[r²SCAN+rVV10 and r²SCAN] CdSe (P42/mnm): Froehlich coupling parameter of the electron polaron = 0.432, conduction-band polaron binding energy = 11 meV, electron polaron mass = 0.12 m_e, Fröhlich coupling constant α for holes = 1.19, hole polaron binding energy = 30 meV, mean energy of the longitudinal polar phonons = 25 meV
[DFT-r2SCAN] CaB2C2 (I4/mcm): Froehlich coupling parameter of the electron polaron = 0.339, conduction-band polaron binding energy = 26 meV, electron polaron mass = 0.66 m_e, Fröhlich coupling constant α for holes = 0.340, hole polaron binding energy = 26 meV, hole polaron effective mass = 0.56 m_e
[DFT-r2SCAN] Y2O2Se (P63/mmc): Froehlich coupling parameter of the electron polaron = 1.57, conduction-band polaron binding energy = 87 meV, electron polaron mass = 0.86 m_e, Fröhlich coupling constant α for holes = 1.97, hole polaron binding energy = 110 meV, hole polaron effective mass = 1.5 m_e
[DFT-r2SCAN] Sr3Al2N4 (Pnna): Froehlich coupling parameter of the electron polaron = 1.71, conduction-band polaron binding energy = 76 meV, electron polaron mass = 0.51 m_e, mean energy of the longitudinal polar phonons = 44 meV
[DFT-r2SCAN] MoO3 (P63): Froehlich coupling parameter of the electron polaron = 1.63, conduction-band polaron binding energy = 140 meV, electron polaron mass = 1.6 m_e, Fröhlich coupling constant α for holes = 3.33, mean energy of the longitudinal polar phonons = 84 meV
[r²SCAN+rVV10 and r²SCAN] B1 BaTe: Froehlich coupling parameter of the electron polaron = 1.72, conduction-band polaron binding energy = 31 meV, electron polaron mass = 0.54 m_e, Fröhlich coupling constant α for holes = 2.08, hole polaron binding energy = 37 meV, hole polaron effective mass = 0.96 m_e
[DFT-r2SCAN] HoTaO4 (P2/c): Froehlich coupling parameter of the electron polaron = 3.27, conduction-band polaron binding energy = 242 meV, electron polaron mass = 3.9 m_e, Fröhlich coupling constant α for holes = 3.55, hole polaron binding energy = 263 meV, hole polaron effective mass = 5.1 m_e
[DFT-r2SCAN] In3PO4 (P63): Froehlich coupling parameter of the electron polaron = 1.46, conduction-band polaron binding energy = 52 meV, electron polaron mass = 0.61 m_e, mean energy of the longitudinal polar phonons = 35 meV
[DFT-r2SCAN] La(SeO3)F (P-1): Froehlich coupling parameter of the electron polaron = 7.00, Fröhlich coupling constant α for holes = 7.31, mean energy of the longitudinal polar phonons = 48 meV
[r²SCAN+rVV10 and r²SCAN] ZrOSCl6 (P21/c): Froehlich coupling parameter of the electron polaron = 6.26, mean energy of the longitudinal polar phonons = 35 meV
[DFT-r2SCAN] Mg3Ta6O11 (P-3m1): Froehlich coupling parameter of the electron polaron = 1.25, conduction-band polaron binding energy = 95 meV, Fröhlich coupling constant α for holes = 1.46, hole polaron binding energy = 112 meV, mean energy of the longitudinal polar phonons = 75 meV
[r²SCAN+rVV10 and r²SCAN] RbGeBr3 (Pna21): Froehlich coupling parameter of the electron polaron = 2.80, conduction-band polaron binding energy = 58 meV, Fröhlich coupling constant α for holes = 2.09, hole polaron binding energy = 43 meV, hole polaron effective mass = 0.47 m_e, mean energy of the longitudinal polar phonons = 20 meV